Calculated properties

[HSE06] Ga5Mg (C2/m), neutral interstitial B atom (B_{i}), 36-atom supercell, Mg-rich conditions (remark: doubtful: it includes the strain energy of another functional's geometry): defect formation enthalpy ΔH_f = 1.67 eV
[r2SCAN+rVV10] S6Se2Sn3Ti (C2), neutral S vacancy (VS) (site 1 of 3), supercell size: 24 atoms, reference: pure elements: defect formation enthalpy ΔH_f = 1.53 eV
[r2SCAN+rVV10] CaFS2Sb (P4/nmm), neutral S vacancy (VS), 2c site (0.25, 0.25, 0.38), under S-rich conditions (remark: Another defect let the crystal relax to a form that is 11 meV per atom lower, so the crystal is unstable at 0 K, and these numbers are for the undistorted form): defect formation enthalpy ΔH_f = 1.52 eV
[r2SCAN] H2ISc (P21/c), neutral Sc vacancy (VSc), at the Sc-rich extreme: defect formation enthalpy ΔH_f = 5.17 eV
[r2SCAN] CMgN2 (R-3m), neutral C vacancy (VC), at the C-rich extreme: defect formation enthalpy ΔH_f = 3.75 eV
[r2SCAN] α-Si3Ta5, neutral Ta vacancy (VTa), 4b lattice site, (x, y, z) = (0, 0.5, 0.25), Ta-rich chemical potential limit: defect formation enthalpy ΔH_f = 2.45 eV
[PBEsol] Mo2NbSe4Te2, neutral Mo vacancy (VMo) (next to 6 Se) in a sheet, supercell size: 27 atoms, reference: pure elements: defect formation enthalpy ΔH_f = 4.78 eV
[SG4] Ir3RuSc4 (I4/mmm), neutral Ru vacancy (VRu), supercell size: 32 atoms, reference: pure elements (remark: doubtful: it includes the strain energy of another functional's geometry): defect formation enthalpy ΔH_f = 1.34 eV